Computed values

formula & symmetry & system & functional & remark & result \\
\hline
α-Bi2O3 & - & Zr_Bi center, 4e site, x = 0.46, y = 0.54, z = 0.72, in the growth limit that most favours the defect & r2SCAN with HSE06 band edges & further charges may be stable & formation energy with Fermi level at valence band top (charge +1) -0.83 eV; formation energy with Fermi level at valence band top (charge 0) 1.91 eV; formation energy with Fermi level at valence band top (charge -1) 4.65 eV \\
Li3NbO4 & I-43m & interstitial H, in the growth that favours it most & r2SCAN with HSE06 band edges & further charges may be stable & formation energy with Fermi level at valence band top (charge +1) -2.12 eV; formation energy with Fermi level at valence band top (charge -1) 7.11 eV \\